## LaAgW2O8 (C2/m), (010) surface, ending in La over 2 O and W, from the bulk band edges
HSE06 hybrid DFT results
surface electron affinity: 1.27 eV

## FeRu2Ir (Pnma, #62)
r2SCAN meta-GGA results
states at Fermi level with spin-orbit coupling: 0.88 per eV per atom
cohesive energy with spin-orbit coupling: 5.79 eV/atom